Calculated properties

According to derived from HSE06, and from the study of doping limits (r²SCAN, against HSE06's band edges), Ca3Ga2N4 (I41/acd) has a separation of the n-type and p-type Fermi-level pinning energies of 0.93 eV. At the derived from HSE06, and from the study of doping limits (r²SCAN, against HSE06's band edges) level, Rb<sub>2</sub>InGe<sub>4</sub>As<sub>7</sub> (Cm) shows a separation of the n-type and p-type Fermi-level pinning energies of 0.24 eV.